Simulation summary

1. Sc2TaNbO8 (P2): LDA unit cell volume 134.5 Å³, number of formula units Z 1, volume per atom 11.21 Å³
2. SrTeV2O8 (C2/m): r2SCAN unit cell volume (Z = 2) 375.5 Å³
3. Co2Ni12CuAg (Cmmm): PBEsol unit cell volume 346.7 Å³, number of formula units Z 2
4. LuCo2SnGe (I4mm): PBE unit cell volume (10 atoms) 173.2 Å³, volume per atom 17.32 Å³
5. KCuSn2Te3 (P63mc): HSEsol unit cell volume 425.9 Å³, number of formula units Z 2
6. NaMgF3 (Pnma): r2SCAN, at 300 K with vibrations unit cell volume 228.0 Å³, number of atoms in the cell 20
7. PbOs2O6 (P-31m): r2SCAN unit cell volume (9 atoms) 125.6 Å³
8. In3NSb2 (I-4m2): r2SCAN unit cell volume (Z = 2) 327.7 Å³
9. La2GaInO6 (R-3): MACE-MPA-0 (machine-learned potential) unit cell volume (hexagonal axes) 397.3 Å³, number of atoms in the cell 30
10. Ta2GeC (P63/mmc): r2SCAN unit cell volume 113.1 Å³, number of atoms in the cell 8
11. EuVO4 (I41/a): PBEsol unit cell volume (24 atoms) 291.9 Å³
12. PbSnO3 (Amm2): PBEsol unit cell volume 138.1 Å³, number of formula units Z 2